r²SCAN with HSE06 band edges gives substitutional Tb on the At site in triclinic GeAt4O12 (P-1) (site 2i at 0.01 0.72 0.33) (remark: further charges may be stable; 4f levels left out) a (0/−2) thermodynamic transition level above the valence band edge of 1.36 eV and a (0/−2) thermodynamic transition level below the conduction band edge of 1.94 eV.
r2SCAN gives orthorhombic MgAu2Ga3 (Immm) a V_zz at the Mg nucleus of 1.22 ×10²¹ V/m², an EFG asymmetry parameter η at the Mg site of 0.34, a magnitude of C_Q(Mg) of 5.86 MHz and a maximum magnesium nuclear quadrupole resonance (NQR) frequency of 1.72 MHz.
r2SCAN predicts that hexagonal LaHfB4 (P6/mmm) has a volume-normalized absorption cross section of a small nanosphere in water (400–700 nm) of 14 μm²/μm³ and a volume-normalized absorption cross section of a small nanosphere in water (700–1350 nm) of 6.8 μm²/μm³.
HSE06 with spin–orbit coupling predicts that negative charge carriers (e⁻) in orthorhombic KSrNb2O6F (Immm) has a Seebeck coefficient S at T = 300 K and doping concentration 1e+18 cm⁻³ of -524 μV K⁻¹, a Seebeck coefficient S at T = 300 K and doping concentration 1e+19 cm⁻³ of -327 μV K⁻¹, a Seebeck coefficient S at T = 300 K and doping concentration 1e+20 cm⁻³ of -141 μV K⁻¹ and a Seebeck coefficient S at T = 300 K and doping concentration 1e+21 cm⁻³ of -20 μV K⁻¹.
HSE06 gives monoclinic FeCoPd4Si10 (C2/m) a calculated bandgap energy of 0.00 eV.
r2SCAN predicts that Ti2V3Al3 (Pmmm) has a free-carrier plasma frequency of 2.01 eV, an rms Fermi velocity ⟨v_F²⟩^(1/2) of 2.36 ×10⁵ m/s, a resistivity–mean free path product (ρλ) of 30.2 ×10⁻¹⁶ Ω m², a lowest Drude plasma frequency of 1.56 eV, a maximum plasma frequency of 2.22 eV and a ρλ along the most favorable axis of 24.7 ×10⁻¹⁶ Ω m².
r2SCAN gives LaNiRhGa2 (P4/nmm) a volume-normalized absorption cross section of a small nanosphere in water (400–700 nm) of 18 μm²/μm³ and a volume-normalized absorption cross section of a small nanosphere in water (700–1350 nm) of 5.2 μm²/μm³.
r²SCAN shifted to the HSE06 gap with spin–orbit coupling gives Rb2SrI3Br (Immm) a long-wavelength refractive index of 1.72, an optical dielectric constant of 2.95, an optical constant n at 589 nm of 1.76, a birefringence in the long-wavelength limit of 0.028, a Δn(589 nm) of 0.032 and an Abbe number (ν_d) of 25.
r2SCAN gives Sc13Ni6In (R-3m) an optical reflectivity R at 450 nm of 49 %, an optical reflectivity R at 550 nm of 53 %, an optical reflectivity R at 633 nm of 56 % and an optical reflectivity R at 650 nm of 56 %.
SevenNet-0 (machine-learned potential) gives cubic AgTeF6 (Fm-3m) (remark: without LO-TO splitting) a maximum zone-center phonon frequency (no LO-TO splitting) of 427 cm^-1.
HSE06 predicts that trigonal HfTaN (P3m1) has a calculated bandgap energy of 0.00 eV.
r2SCAN gives a TiNi2Ga/ZnO(0001) Schottky contact an interfacial energy γ of -1.00 J/m².
r2SCAN gives HfTi2Ru (Immm) a stiffness coefficient c11 of 291 GPa, a stiffness coefficient c12 of 93.3 GPa, a stiffness coefficient c13 of 91.3 GPa, a stiffness coefficient c22 of 270 GPa, a stiffness coefficient c23 of 88.8 GPa and a stiffness coefficient c33 of 249 GPa.
r2SCAN predicts that tetragonal Sr3CaZn4 (P4/mmm) (remark: metallic, and in good metals electrons carry most of the heat) has a B/G ratio of 1.53, a longitudinal wave speed c_L of 3.64 km s⁻¹, a shear sound velocity of 2.15 km s⁻¹, a v_m of 2.39 km s⁻¹, a characteristic Debye temperature Θ of 234 K and a theoretical minimum κ_L of 0.48 W/(m·K).
HSE06 predicts that monoclinic MgHg3Se4 (C2/m) has a density of 7.913 g/cm3, an average distance from each atom to its closest neighbor of 2.607 angstrom, a cell parameter a of 13.91 angstrom, a cell length b of 4.072 angstrom, a c-axis lattice parameter of 7.078 angstrom and a ∠(a, c) of the conventional cell of 99.69 degrees.
r²SCAN+rVV10 gives wurtz-stannite Ag2CdSnS4 an electron effective mass m* of 0.15 m_0.